At the r2SCAN level, Li2MgZnSb2 (space group P-4m2) shows a volume of the unit cell of 137.0 Å³ and a number of formula units Z of 1.

According to r2SCAN, La3Ag3Al2 (space group P2_1/m) has a volume of the unit cell of 805.4 Å³ and a number of atoms in the cell of 32.